Computed values

Task: estimate the MACE-MPA-0+D3(BJ) (machine-learned potential) result for CrF4Na (space group #10).
Answer: unit cell volume (6 atoms) 79.55 Å³

Task: estimate the OFR2 result for B3Ni2Pt (space group #12).
Answer: cell volume V 231.7 Å³ and number of formula units Z 4

Q: What does r2SCAN+U give for CoFeO6Sr2 (space group #136)?
A: The unit cell volume (20 atoms) is 228.0 Å³.

Q: What does r2SCAN give for CuGa2Ni9 (space group #123)?
A: The volume of the unit cell (Z = 1) is 131.5 Å³.

Task: estimate the r2SCAN+D3(BJ)+SOC result for AlNb6V (space group #200).
Answer: conventional cell volume (Z = 1) 135.8 Å³

Q: What does AM05 give for BMn2 (space group #140)?
A: The unit cell volume is 101.5 Å³ and the number of formula units Z is 4.

Q: What does PW91 give for OZn (space group #136)?
A: The volume of the unit cell is 102.9 Å³ and the number of atoms in the cell is 8.

Task: estimate the GFN1-xTB (tight binding) result for GeCSi6 (space group Pm).
Answer: conventional cell volume (Z = 1) 153.8 Å³

Q: What does PBEsol give for Cl6FeFr2Na (space group #225)?
A: The volume of the conventional unit cell (40 atoms) is 1104 Å³ and the volume per atom is 27.61 Å³.

Q: What does optPBE-vdW give for Pb2SiC (space group P3m1)?
A: The unit cell volume is 176.5 Å³ and the number of formula units Z is 2.

Q: What does r2SCAN give for GeNi2Sr (space group #166)?
A: The unit cell volume (hexagonal axes, Z = 3) is 228.6 Å³.

Task: estimate the SevenNet-l3i5 (machine-learned potential) result for Fe4NiPt2 (space group #107).
Answer: cell volume 168.7 Å³ and number of atoms in the cell 14

Q: What does r2SCAN give for La4Rh7Tl6 (space group #229)?
A: The unit cell volume (Z = 2) is 740.5 Å³ and the volume per atom is 21.78 Å³.

Task: estimate the PBEsol result for B1 NZr.
Answer: unit cell volume 94.47 Å³ and number of atoms in the cell 8

Q: What does LDA give for Br2F4Rb2S (space group #139)?
A: The unit cell volume (Z = 2) is 407.3 Å³.

Task: estimate the HSE12 result for Mo2NbSi2 (space group #127).
Answer: volume of the unit cell (10 atoms) 145.2 Å³

Q: What does PET-OMat-S (machine-learned potential) give for SZr (space group #129)?
A: The volume of the conventional unit cell (Z = 2) is 72.33 Å³ and the volume per atom is 18.08 Å³.

Q: What does MACE-MPA-0 (machine-learned potential) give for RuIr (space group Pmmn)?
A: The unit-cell volume is 56.44 Å³ and the number of atoms in the cell is 4.

Q: What does r2SCAN give for Li2O4W (space group #122)?
A: The unit-cell volume is 351.1 Å³ and the number of atoms in the cell is 28.

Task: estimate the r2SCAN+rVV10 result for BiKSe2 (space group #166).
Answer: volume of the unit cell (hexagonal axes) 359.8 Å³ and number of formula units Z 3

Task: estimate the r2SCAN+rVV10 result for 2H-Te2W (space group #194).
Answer: unit cell volume (6 atoms) 158.8 Å³

Q: What does r2SCAN+rVV10 give for K2Se3Sn (space group #62)?
A: The unit cell volume is 749.5 Å³ and the number of atoms in the cell is 24.

Task: estimate the r2SCAN result for Co4Mn (space group #166).
Answer: unit cell volume (hexagonal axes, 15 atoms) 171.2 Å³

Task: estimate the PET-MAD-S 1.6 (machine-learned potential) result for Si6Ta2Ti (space group #21).
Answer: conventional cell volume (18 atoms) 253.8 Å³

Q: What does r2SCAN give for Ag5Sn (space group #5)?
A: The unit-cell volume is 218.9 Å³, the number of formula units Z is 2 and the volume per atom is 18.24 Å³.

Task: estimate the PBEsol result for NiCo6In (space group P4/mmm).
Answer: conventional cell volume 91.61 Å³, number of atoms in the cell 8 and volume per atom 11.45 Å³

Task: estimate the PBE+U result for CoEuO2 (space group #55).
Answer: unit cell volume 111.0 Å³, number of formula units Z 2 and volume per atom 13.88 Å³

Task: estimate the r2SCAN result for GeS6Si4 (space group #216).
Answer: unit cell volume (44 atoms) 1091 Å³

Q: What does r2SCAN give for BaO2Pd (space group #63)?
A: The volume of the conventional unit cell is 282.1 Å³ and the number of atoms in the cell is 16.

Task: estimate the r2SCAN result for Cr2Ni5Rh2 (space group C2/m).
Answer: unit-cell volume 211.9 Å³, number of atoms in the cell 18 and volume per atom 11.77 Å³

Task: estimate the PBEsol result for AgCaO2 (space group #123).
Answer: unit cell volume 50.99 Å³ and number of formula units Z 1

Task: estimate the r2SCAN+rVV10 result for Hf3Ir6Mg2Mn (space group #71).
Answer: unit cell volume 378.9 Å³ and number of atoms in the cell 24